DFT results

With r2SCAN, we obtain for VGaRu2 [P4/mmm] a cell volume V of 53.40 Å³ and a number of atoms in the cell of 4.
With GFN1-xTB (tight binding), we obtain for InN [F-43m] a unit-cell volume of 139.3 Å³, a number of formula units Z of 4 and a volume per atom of 17.41 Å³.
Calculations on Ga3S7 [Cc] with r²SCAN+rVV10 yield a unit cell volume (80 atoms) of 1813 Å³.
With r2SCAN, we obtain for Mg3Rh3In [R-3m] a cell volume (hexagonal axes) of 359.9 Å³ and a number of formula units Z of 3.
With r2SCAN, we obtain for LiHfIrSi [F-43m] a unit-cell volume (16 atoms) of 231.6 Å³ and a volume per atom of 14.48 Å³.
Calculations on Co3Pd [Imm2] with EAM (force field) yield a cell volume of 97.47 Å³, a number of formula units Z of 2 and a volume per atom of 12.18 Å³.
With r²SCAN+rVV10, we obtain for KGaSi2O6 [I41/a] a cell volume V (160 atoms) of 2354 Å³.
Calculations on ZnB2O4 [I4/m] with PBEsol yield a unit cell volume (Z = 2) of 135.2 Å³.
Calculations on Zn3PCl3 [Pm] with WC yield a cell volume (7 atoms) of 167.6 Å³.
With MACE-MPA-0 (machine-learned potential), we obtain for NiS [Fm-3m] a cell volume V of 106.5 Å³, a number of atoms in the cell of 8 and a volume per atom of 13.31 Å³.
With r²SCAN+U, we obtain for NaNi2IO6 [R-3] a conventional cell volume (hexagonal axes) of 387.6 Å³ and a number of atoms in the cell of 30.
With CHGNet 0.3.0 (machine-learned potential), we obtain for Ba2CuS3 [P-6] a conventional cell volume (6 atoms) of 211.0 Å³.
Calculations on C14H8N2 [P2_1] with PET-MAD-S 1.6+D3(BJ) (machine-learned potential) yield a unit cell volume (Z = 2) of 498.8 Å³.
With r²SCAN+rVV10, we obtain for C19H12F4I2O2S [P-1] a cell volume (Z = 2) of 965.6 Å³ and a volume per atom of 12.07 Å³.
With WC, we obtain for Mg2Zn2SnGeO8 [C2/m] a volume of the unit cell of 311.1 Å³, a number of atoms in the cell of 28 and a volume per atom of 11.11 Å³.
With vdW-DF-cx, we obtain for CaTiF6 [Fm-3m] a unit-cell volume of 564.0 Å³ and a number of atoms in the cell of 32.